LDA run on Ca on 1-plane BeTe on Ge(110) finished: electron barrier = 0.554 eV, work of separation = 1.74 J/m², pinning slope S = 0.12
PBE run on (110) GaP substrate covered with 3 atomic planes of ZnSe followed by Au finished: electron barrier = 1.69 eV, log10 of the density of mid-gap states = 12.93 per eV and cm², work of separation = 0.808 J/m²
LDA run on (110) InP substrate covered with 2 atomic planes of MgS followed by Ca finished: electron barrier = 0.152 eV, work of separation = 1.26 J/m², pinning slope S = 0.44